Simulation summary

La6Te4SO in C2/m was studied in MACE-MPA-0 (machine-learned potential), where its cell volume equals 701.2 Å³ and its number of atoms in the cell equals 24.

YNi<sub>12</sub> in I4/mmm, No. 139 was studied in r2SCAN meta-GGA, where its cell volume (26 atoms) equals 307.6 Å³.

Within r2SCAN meta-GGA, HfZr<sub>2</sub>S<sub>6</sub> in P-3m1, No. 164 is found to have a cell volume (Z = 1) of 175.2 Å³.

Within r2SCAN+rVV10, NaAlS2 in Pna21 is found to have a cell volume of 355.2 Å³, a number of atoms in the cell of 16 and a volume per atom of 22.20 Å³.

Within rVV10, MoSn4S10 in P-3m1 is found to have a cell volume of 338.4 Å³ and a number of atoms in the cell of 15.

Within r2SCAN meta-GGA, Mg(BF<sub>4</sub>)F in C2/c, No. 15 is found to have a cell volume (28 atoms) of 325.4 Å³ and a volume per atom of 11.62 Å³.

Within PBEsol+D3(BJ), ordered InSe<sub>0.25</sub>S<sub>0.75</sub> in Cm, No. 8 is found to have a cell volume of 408.6 Å³ and a number of atoms in the cell of 16.

Within r2SCAN meta-GGA, Ni<sub>2</sub>Ga<sub>3</sub> in P-3m1, No. 164 is found to have a cell volume (5 atoms) of 67.95 Å³ and a volume per atom of 13.59 Å³.

open-framework silicon (Si24) was studied in GFN1-xTB (tight binding), where its cell volume equals 569.5 Å³, its number of atoms in the cell equals 24 and its volume per atom equals 23.73 Å³.

rock salt titanium carbide was studied in revPBE, where its cell volume equals 82.48 Å³ and its number of formula units Z equals 4.

BaHfSe<sub>3</sub> in Pnma, No. 62 was studied in r2SCANh, where its cell volume (20 atoms) equals 558.6 Å³.

InNiSb in F-43m was studied in r2SCAN+rVV10, where its cell volume (Z = 4) equals 237.1 Å³.

Within BLYP, La<sub>2</sub>Te<sub>2</sub>HF in P-6m2, No. 187 is found to have a cell volume (Z = 1) of 152.3 Å³.

Within SevenNet-0 (machine-learned potential), AgInS<sub>2</sub>O<sub>8</sub> in C2/m, No. 12 is found to have a cell volume (24 atoms) of 347.8 Å³ and a volume per atom of 14.49 Å³.

ordered NbAs<sub>0.5</sub>P<sub>0.5</sub> in Imm2, No. 44 was studied in PET-OMat-S (machine-learned potential), where its cell volume equals 136.2 Å³ and its number of atoms in the cell equals 8.

Sn<sub>8</sub>Pb in I4/mmm, No. 139 was studied in HSE06 hybrid DFT, where its cell volume equals 498.0 Å³, its number of atoms in the cell equals 18 and its volume per atom equals 27.67 Å³.

Ti3AlN4 in P3m1 was studied in r2SCAN meta-GGA, where its cell volume (Z = 1) equals 93.53 Å³.

Within PET-OMat-S (machine-learned potential), GePbCSn in P3m1, No. 156 is found to have a cell volume (8 atoms) of 187.3 Å³.

HfRuAl<sub>2</sub> in F-43m, No. 216 was studied in DFT (PBEsol), where its cell volume equals 247.2 Å³, its number of atoms in the cell equals 16 and its volume per atom equals 15.45 Å³.

TiNi<sub>3</sub> in I4/mmm, No. 139 was studied in DFT (PBEsol), where its cell volume (Z = 2) equals 90.54 Å³.

Within r2SCAN+rVV10, cubic rubidium antimonide is found to have a cell volume (Z = 4) of 668.8 Å³.

Zr3TaN2 in P21/m was studied in r2SCAN meta-GGA, where its cell volume (Z = 2) equals 183.1 Å³.

Sc<sub>6</sub>CoSn<sub>2</sub> in P-62m, No. 189 was studied in r2SCAN meta-GGA, where its cell volume (9 atoms) equals 197.5 Å³ and its volume per atom equals 21.95 Å³.

Cs4Te3S3 in P1 was studied in r2SCAN meta-GGA, where its cell volume equals 399.9 Å³, its number of formula units Z equals 1 and its volume per atom equals 39.99 Å³.

Dy<sub>2</sub>GeI<sub>2</sub> in P-3m1, No. 164 was studied in r2SCAN+rVV10, where its cell volume equals 161.2 Å³ and its number of formula units Z equals 1.

V<sub>4</sub>NiGaC<sub>2</sub> in P-6m2, No. 187 was studied in r2SCAN+rVV10, where its cell volume equals 89.40 Å³, its number of atoms in the cell equals 8 and its volume per atom equals 11.17 Å³.

Within PET-MAD-S 1.6 (machine-learned potential), InGa2Al2As5 in Imm2 is found to have a cell volume of 478.5 Å³ and a number of formula units Z of 2.

Within r2SCAN+rVV10, K3La2PaSe6 in C2/m is found to have a cell volume (Z = 2) of 744.2 Å³.

Within HSE06 hybrid DFT, lead metastannate in Pnma, No. 62 is found to have a cell volume (20 atoms) of 268.8 Å³ and a volume per atom of 13.44 Å³.

Within DFT (PBEsol), WPdNi<sub>2</sub>Ge<sub>2</sub> in P4mm, No. 99 is found to have a cell volume (Z = 1) of 80.32 Å³.

Within DFT (PBEsol), bismuth chloride in Pm-3m, No. 221 is found to have a cell volume of 154.9 Å³ and a number of atoms in the cell of 4.

Within r2SCAN+U, CrVMoO<sub>7</sub> in R3, No. 146 is found to have a cell volume (hexagonal axes, 30 atoms) of 508.5 Å³ and a volume per atom of 16.95 Å³.